{"formula": "Lu4N3", "sg": "I-43m, No. 217", "xc": "DFT-PBEsol", "magnetic moment per atom [μ_B/atom]": 0.00}
{"formula": "Zr2PtCo3Ge4", "sg": "P-4m2, No. 115", "xc": "MS0", "remark": "doubtful: it includes the strain energy of another functional's geometry", "formation energy [eV per atom]": -0.64}
{"formula": "Sr3Fe2O5", "sg": "Immm, No. 71", "case": "under 6 GPa pressure", "xc": "r2SCAN+rVV10", "calculated band gap E_g [eV]": 0.00}
{"formula": "wurtzite gallium nitride", "case": "pair made of substitutional carbon on the nitrogen site and the lithium interstitial", "xc": "hybrid DFT (HSE06)", "E_b (positive means attraction) for Fermi level in the middle of the gap [eV]": 0.68, "E_b (positive means attraction) for Fermi level at the conduction band minimum [eV]": 0.68, "E_b (positive means attraction) for neutral pair from neutral constituents [eV]": 3.09}
{"formula": "YPtSbO6", "sg": "P312", "xc": "r2SCAN, at 300 K with vibrations", "equilibrium volume at 300 K (r2SCAN + phonons) [Å³/atom]": 12.85}
{"formula": "Mg2Zn3S2Te3", "sg": "R3m, No. 160", "xc": "DFT-PBEsol", "single-crystal elastic constant C13 [GPa]": 31.17, "single-crystal elastic constant C33 [GPa]": 92.82, "single-crystal elastic constant C44 [GPa]": 13.78, "Poisson's ratio (Hill)": 0.333, "v_L (polycrystal) [km s⁻¹]": 4.128, "polycrystalline transverse sound velocity [km s⁻¹]": 2.066}
{"formula": "K2HgSiTe4", "sg": "P4/nbm", "case": "P-42m order with 100% unlike pairs", "xc": "hybrid DFT (HSE06)", "density [g/cm3]": 4.967, "mean nearest-neighbor separation [Å]": 2.858, "unit-cell edge length a [Å]": 8.632, "c-axis lattice parameter [Å]": 7.333}
{"formula": "GaN/a-Zr0.9Al0.1O1.19N0.51 interface", "xc": "r2SCAN with hybrid band edges", "remark": "a learned potential made the glass; this method failed a lab check: barrier for electrons", "E_c(Zr0.9Al0.1O1.19N0.51) - E_c(GaN) [eV]": 0.692}